crystal; symmetry; method; result
MgGa2Al2; I4/mmm; r²SCAN+SOC; "unit cell volume (Z = 2) 185.9 Å³; volume per atom 18.59 Å³"
Cs2SrZn2Se3S; Cm, No. 8; PBEsol; "volume of the unit cell 529.1 Å³; number of formula units Z 2"